Computed values

When nitrogen at the sulfur position in Dy2ZnS4 in Pnma (4c lattice site at (0.41, 0.25, 0.27) in reduced coordinates) is calculated with r²SCAN with HSE06 band edges, the number of unpaired electrons in the +2 charge state is 1, the number of unpaired electrons in the +1 charge state is 0.00 and the number of unpaired electrons in the -1 charge state is 0.00.

When ScCuSi in Pnma is calculated with r²SCAN+SOC (remark: The undoped crystal's own electrons and holes change the coefficient by 10 μV/K or more up to 10²¹ per cm³ at 300 K, up to 10²¹ at 600 K and up to 10²¹ at 900 K, and the second set's often at heavier doping and lower temperature too. Those values hang on the overlap, and on giving electrons and holes the same relaxation time. r2SCAN can close a real gap. HSE06 gives these bands no gap), the relaxation-time-normalized electrical conductivity of the undoped crystal parallel to the c axis at 300 K is 110 ×10¹⁸ per Ω m s, the relaxation-time-normalized electrical conductivity of the undoped crystal parallel to the c axis at 600 K is 120 ×10¹⁸ per Ω m s and the relaxation-time-normalized electrical conductivity of the undoped crystal parallel to the c axis at 900 K is 130 ×10¹⁸ per Ω m s.

We ran DFT-r2SCAN on ScCo4B4 in P42/nmc and found that its largest magnetic moment from the spin density integrated over an atomic sphere is 0.59 μB.

When VAu in P4/nmm is calculated with LAK, the net magnetic moment μ is 0.50 μ_B/atom.

We ran DFT-PBEsol on TiIn3 in I4/mmm and found that its electronic DOS in a window of about ±0.4 eV centered on the Fermi energy is 0.531 states/eV per atom.

We ran DFT-r2SCAN on Mg5SSe4 in Immm and found that its lowest optical phonon frequency at Γ (imaginary shown as negative) is 96.93 1/cm, its mean phonon thermal conductivity κ_ph at a temperature of 300 K is 6.270 W/(m K) and its lattice thermal conductivity (κ_xx + κ_yy + κ_zz)/3 at 300 K with one isotope per element is 6.366 W/(m K).

We ran r²SCAN+rVV10 on TiP2S8 in P-4n2 (at T = 300 K) and found that its phonon frequency below which 50% of the heat is carried for a grain size of 100 nm is 40 1/cm and its phonon frequency below which 90% of the heat is carried for a grain size of 100 nm is 96 1/cm.

When RbK2OI in P4/mmm is calculated with r²SCAN+rVV10 shifted to the HSE06 gap, the refractive index for 589 nm light polarised normal to the c axis is 1.81 and the RI at 589 nm (along c) is 1.87.